Simulation summary

Calculations on monoclinic AuRh2Te4 (C2/m) with r2SCAN meta-GGA yield a mean Bader charge on gold atoms of -0.16 e, a mean Bader charge on rhodium atoms of -0.17 e and a mean Bader charge on tellurium atoms of 0.12 e.
With r2SCAN meta-GGA, we obtain for orthorhombic Sr3Zn2Al2 (Pbcm) a mean Bader charge on strontium atoms of 1.26 e, a mean Bader charge on zinc atoms of -1.04 e and a mean Bader charge on aluminum atoms of -0.84 e.
Calculations on tetragonal V5Cr4Au (P4/mmm) with r2SCAN meta-GGA yield a mean Bader charge on vanadium atoms of 0.56 e, a mean Bader charge on chromium atoms of -0.41 e and a mean Bader charge on gold atoms of -1.16 e.
With r2SCAN meta-GGA, we obtain for orthorhombic RbBaPdF6 (Imma) a mean Bader charge on rubidium atoms of 0.93 e, a mean Bader charge on barium atoms of 1.73 e, a mean Bader charge on palladium atoms of 1.59 e and a mean Bader charge on fluorine atoms of -0.71 e.
With r2SCAN+rVV10, we obtain for orthorhombic YSbTe (Pnma) a mean Bader charge on yttrium atoms of 1.76 e, a mean Bader charge on antimony atoms of -0.60 e and a mean Bader charge on tellurium atoms of -1.15 e.
With r2SCAN+U, we obtain for orthorhombic K2PuBr5 (Pnma) a mean Bader charge on potassium atoms of 0.86 e, a mean Bader charge on plutonium atoms of 1.97 e and a mean Bader charge on bromine atoms of -0.74 e.
With r2SCAN meta-GGA, we obtain for orthorhombic CaB3O5(OH) (Pna21) a mean Bader charge on calcium atoms of 1.67 e, a mean Bader charge on hydrogen atoms of 0.61 e, a mean Bader charge on boron atoms of 2.44 e and a mean Bader charge on oxygen atoms of -1.60 e.
Calculations on Dy3Au3Sb4 (I-43d) with r2SCAN meta-GGA yield a mean Bader charge on dysprosium atoms of 1.71 e, a mean Bader charge on gold atoms of -1.17 e and a mean Bader charge on antimony atoms of -0.41 e.